Calculated properties

r2SCAN predicts that orthorhombic Ga4Mg4Sr3 (Immm) has a reflectivity (450 nm) of 63 %, a reflectivity (550 nm) of 63 %, a reflectivity (633 nm) of 55 % and a reflectivity (650 nm) of 54 %. r2SCAN predicts that orthorhombic molybdenum difluoride dioxide (MoO2F2) (Pmc2_1) has a powder d_eff of 5.24 pm/V, a largest second-harmonic generation d coefficient for all-parallel polarisations of 12.2 pm/V and a Miller's delta of 1.400 pm/V.